Crystal; Symmetry; Case; Functional; Remark; Result
K6 O7 Si2; P2_1/c; Ba substitutional on K, Wyckoff site 4e at 0.29, 0.53, 0.05, growth conditions giving the lowest defect formation energy; r²SCAN with HSE06 band edges; further charges may be stable; "formation energy in the +1 charge state with the Fermi level at the valence band maximum -3.14 eV; formation energy in the 0 charge state with the Fermi level at the valence band maximum 1.97 eV"
La2 Mg1 Te5 Zn1; Cmc2_1; Te vacancy, 4a position (0, 0.29, 0.02), optimal growth conditions for forming this defect; r²SCAN+rVV10 with HSE06 band edges; further charges may be stable; "formation energy in the +2 charge state with the Fermi level at the valence band maximum 0.13 eV; formation energy in the +1 charge state with the Fermi level at the valence band maximum 1.16 eV; formation energy in the 0 charge state with the Fermi level at the valence band maximum 2.48 eV"
As3 Be2 P1 Si2; C2; O substitutional on As, 2a position (0, 0.24, 0), optimal growth conditions for forming this defect; r²SCAN with HSE06 band edges; -; "formation energy in the +1 charge state with the Fermi level at the valence band maximum 2.49 eV; formation energy in the -1 charge state with the Fermi level at the valence band maximum 4.68 eV; formation energy in the -2 charge state with the Fermi level at the valence band maximum 6.85 eV"
Al1 Sb3 Sr3; Cmce; H interstitial, growth conditions most conducive to defect formation; r²SCAN+rVV10 with HSE06 band edges; -; "formation energy in the +1 charge state with the Fermi level at the valence band maximum 0.82 eV; formation energy in the -1 charge state with the Fermi level at the valence band maximum 2.14 eV"
Be1 O3 Zn2; Imm2; N substitutional on O, 4d position, fractional coordinates 0, 0.15, 0.21, optimal growth conditions for forming this defect; r²SCAN with HSE06 band edges; -; "formation energy in the +3 charge state with the Fermi level at the valence band maximum 1.93 eV; formation energy in the +2 charge state with the Fermi level at the valence band maximum 1.55 eV; formation energy in the 0 charge state with the Fermi level at the valence band maximum 2.55 eV; formation energy in the -1 charge state with the Fermi level at the valence band maximum 4.61 eV"
Cd2 Hg1 O3; R-3m; interstitial Cd, equilibrated with the crystal's decomposition phases; r²SCAN with HSE06 band edges; further charges may be stable; formation energy in the 0 charge state with the Fermi level at the valence band maximum 3.81 eV
F6 Ga1 K2 Li1; Fm-3m; Er substitutional on Li, growth conditions most conducive to defect formation; r²SCAN with HSE06 band edges; -; "formation energy in the +2 charge state with the Fermi level at the valence band maximum -8.64 eV; formation energy in the 0 charge state with the Fermi level at the valence band maximum 6.26 eV"
P3 Ru1; P-1; Se substitutional on P, 2i site at (0.18, 0.05, 0.94), under the growth conditions most favorable for the defect; r²SCAN with HSE06 band edges; further charges may be stable; "formation energy in the +1 charge state with the Fermi level at the valence band maximum -0.36 eV; formation energy in the 0 charge state with the Fermi level at the valence band maximum 1.55 eV"
Bi2Mo3O12; P21/c; Mo vacancy, site 4e at 0.26 0.13 0.8, in the growth that favours it most; r²SCAN with HSE06 band edges; -; "formation energy in the -4 charge state with the Fermi level at the valence band maximum 13.85 eV; formation energy in the -6 charge state with the Fermi level at the valence band maximum 18.93 eV"
N3 Sr2 V1; C2/c; O substitutional on N, 8f position, fractional coordinates 0.22, 0.34, 0.37, synthesis conditions most favouring the defect; r²SCAN with HSE06 band edges; further charges may be stable; formation energy in the +1 charge state with the Fermi level at the valence band maximum -1.61 eV
silicon(IV) sulfide (SiS2); P2_1/c; O substitutional on S, Wyckoff site 4e at 0.25, 0.14, 0.49, growth conditions giving the lowest defect formation energy; r²SCAN+rVV10 with HSE06 band edges; -; "formation energy in the +1 charge state with the Fermi level at the valence band maximum 0.29 eV; formation energy in the 0 charge state with the Fermi level at the valence band maximum 0.47 eV; formation energy in the -2 charge state with the Fermi level at the valence band maximum 9.10 eV"
Ra2SrSe3; P-3m1; N on Se's site, site 1b at 0 0 0.5, in the growth that favours it most; r²SCAN+rVV10 with HSE06 band edges; -; "formation energy in the +2 charge state with the Fermi level at the valence band maximum 0.32 eV; formation energy in the 0 charge state with the Fermi level at the valence band maximum 1.74 eV; formation energy in the -1 charge state with the Fermi level at the valence band maximum 3.60 eV"